Simulation summary

1. Mg5Te4Se(11-20) surface [P3m1], outermost layer Mg5Te4Se, subsurface Mg5Te4Se: r2SCAN+rVV10 tensile surface stress τ averaged over in-plane directions 0.3 N/m
2. Ni8Co3(010) surface [C2/m], outermost layer Ni8Co3, subsurface Ni8Co3: DFT-r2SCAN tensile surface stress τ averaged over in-plane directions 2.3 N/m
3. platinum digermanide(010) surface [Pnnm], outermost layer Ge, subsurface Pt: DFT-r2SCAN tensile surface stress τ averaged over in-plane directions -1.4 N/m
4. IrRu4Y2B4(111) surface [Fmmm], outermost layer half a plane of Ru, subsurface Y: DFT-r2SCAN tensile surface stress τ averaged over in-plane directions 1.5 N/m
5. Cu2ScO4 [C2/c], (111) surface, ending in half a plane of Cu over 2 O: DFT-r2SCAN tensile surface stress τ averaged over in-plane directions 1.7 N/m
6. Ni2CaSi(0001) surface [P63/mmc], outermost layer half a plane of Ca, subsurface Ni: DFT-r2SCAN tensile surface stress τ averaged over in-plane directions -0.1 N/m
7. Bi2InS4Cl [C2/m], (20-3) surface, ending in S over half a plane of Cl, S and Bi: r2SCAN+rVV10 tensile surface stress τ averaged over in-plane directions 0.5 N/m
8. NpOs2 [Fd-3m], (100) surface, ending in half a plane of Np over 2 Os: DFT-r2SCAN tensile surface stress τ averaged over in-plane directions 1.6 N/m
9. Heusler InPd2Lu(110) surface, outermost layer InPd2Lu, subsurface InPd2Lu: DFT-r2SCAN tensile surface stress τ averaged over in-plane directions 2.0 N/m
10. wurtz-stannite AgCd2GaSe4 [Pmn21], (010) surface, ending in Se over Ag: r2SCAN+rVV10 tensile surface stress τ averaged over in-plane directions 0.4 N/m
11. CoFe7(010) surface [C2/m], outermost layer CoFe7, subsurface CoFe7: DFT-r2SCAN tensile surface stress τ averaged over in-plane directions 2.0 N/m
12. BaVO3 [Pm-3m], (110) surface, ending in half a plane of O over BaVO: DFT-r2SCAN tensile surface stress τ averaged over in-plane directions -0.8 N/m
13. Ta5Ge3 [I4/mcm], (110) surface, ending in half a plane of Ge over 2 Ta: DFT-r2SCAN tensile surface stress τ averaged over in-plane directions 4.0 N/m
14. Sn2AgYS4(100) surface [P2/m], outermost layer half a plane of AgSn, subsurface 2 S: DFT-r2SCAN tensile surface stress τ averaged over in-plane directions -0.2 N/m
15. rock-salt niobium monocarbide(111) surface [Fm-3m], outermost layer half a plane of Nb, subsurface C: DFT-r2SCAN tensile surface stress τ averaged over in-plane directions 0.5 N/m
16. Ir2Si [Pnma], (001) surface, ending in Ir over Si: DFT-r2SCAN tensile surface stress τ averaged over in-plane directions 3.5 N/m
17. SnLa2O2S3(011) surface [Pnma], outermost layer La, subsurface S: DFT-r2SCAN tensile surface stress τ averaged over in-plane directions -0.1 N/m
18. Mo3S3I(11-20) surface [R-3], outermost layer S, subsurface MoS: DFT-r2SCAN tensile surface stress τ averaged over in-plane directions -0.1 N/m
19. BiSnK2(100) surface [Pbcm], outermost layer K, subsurface Bi: r2SCAN+rVV10 tensile surface stress τ averaged over in-plane directions 0.5 N/m
20. CoGe2 [Cmce], (001) surface, ending in half a plane of Ge over Ge: DFT-r2SCAN tensile surface stress τ averaged over in-plane directions -0.3 N/m
21. Fe5O8(111) surface [C2/m], outermost layer O, subsurface Fe2O2, O and Fe: DFT-r2SCAN tensile surface stress τ averaged over in-plane directions -0.2 N/m
22. cubic silicon diarsenide(201) surface, outermost layer As, subsurface As and 2 Si: DFT-r2SCAN tensile surface stress τ averaged over in-plane directions 1.5 N/m
23. TiMgN2(100) surface [I41/amd], outermost layer TiMgN2, subsurface TiMgN2: DFT-r2SCAN tensile surface stress τ averaged over in-plane directions 2.9 N/m
24. Zn2CoLa(100) surface [Cmcm], outermost layer Zn2CoLa, subsurface Zn2CoLa: DFT-r2SCAN tensile surface stress τ averaged over in-plane directions 0.6 N/m
25. Pb3O4 [Pbam], (010) surface, ending in Pb (out of PbO) over O (out of PbO) and O: DFT-r2SCAN tensile surface stress τ averaged over in-plane directions 0.0 N/m
26. Ag2CaGeS4(100) surface [I-42m], outermost layer 2 S, subsurface CaAg2Ge: DFT-r2SCAN tensile surface stress τ averaged over in-plane directions 1.4 N/m
27. B11 AuTi(100) surface [P4/nmm], outermost layer half a plane of AuTi, subsurface AuTi: DFT-r2SCAN tensile surface stress τ averaged over in-plane directions 2.1 N/m
28. C8H16CoO12(001) surface [P-1], outermost layer H, subsurface H and O: r2SCAN+U+rVV10 tensile surface stress τ averaged over in-plane directions 0.0 N/m
29. delafossite cuprous ferrite(11-20) surface [R-3m], outermost layer CuFeO2, subsurface CuFeO2: r2SCAN+U tensile surface stress τ averaged over in-plane directions 0.8 N/m
30. MoCo2B4 [Immm], (112) surface, ending in B over CoB: DFT-r2SCAN tensile surface stress τ averaged over in-plane directions 4.7 N/m
31. Fe4TiSc(100) surface [F-43m], outermost layer half a plane of Sc, subsurface 2 Fe: DFT-r2SCAN tensile surface stress τ averaged over in-plane directions 1.7 N/m
32. Pt5Fe(010) surface [Cmmm], outermost layer 2 Pt, subsurface FePt: DFT-r2SCAN tensile surface stress τ averaged over in-plane directions 2.5 N/m